[r2SCAN+rVV10 shifted to the HSE06 gap] Cs3S2TaTe2 (Fmm2): calculated absorption threshold measured from the band-gap energy = 0.01 eV, direct-transition absorption onset at α = 10 × 10⁴ cm⁻¹ = 3.08 eV, α_dir(589 nm) = 0.00 per μm, η_max of an ideal 0.5 μm thick solar cell (direct transitions only) = 8.1 %
[r2SCAN+rVV10 shifted to the HSE06 gap] CsCu3Se4Ti (P21/m): calculated absorption threshold measured from the band-gap energy = 0.39 eV, direct-transition absorption onset at α = 10 × 10⁴ cm⁻¹ = 2.73 eV, α_dir(589 nm) = 0.00 per μm, η_max of an ideal 0.5 μm thick solar cell (direct transitions only) = 10.4 %